When Fe₈Al₂Si (C2/m) is calculated with r2SCAN meta-GGA, the G is 54.5 GPa, the Young's modulus is 146 GPa, the Poisson's ratio is 0.34, the mass density is 6.66 g/cm3, the bulk modulus of elasticity is 148 GPa and the universal elastic anisotropy index is 8.8.

We ran r2SCAN with HSE06 band edges on Cl incorporated on the O sublattice in BaAu₂O₄ (I4₁/a) (chemical potentials set by the host's decomposition products) (remark: further charges may be stable) and found that its energy of defect formation with the Fermi level at the gap centre is 2.89 eV.

We ran HSE06 hybrid DFT on the complex formed by S incorporated on the O sublattice and Li incorporated on the Zn sublattice in wurtzite ZnO and found that its metastable (+/2+) charge transition level above the VBM is 0.05 eV, its metastable (+/2+) charge transition level below the CBM is 2.48 eV, its metastable (0/+) charge transition level above the VBM is 1.15 eV, its metastable (0/+) charge transition level below the CBM is 1.38 eV, its metastable (−/0) charge transition level above the VBM is 0.74 eV and its metastable (−/0) charge transition level below the CBM is 1.79 eV.

When BaSr₃Li₄Sb₄ (C2/m) is calculated with DFT (PBEsol) (remark: doubtful), the electron effective mass is 0.35 m_e.